{"compound": "Nb2Se3", "space_group": "P2_1/m, monoclinic", "method": "r²SCAN", "magnetic moment [μB/formula unit]": 0.00}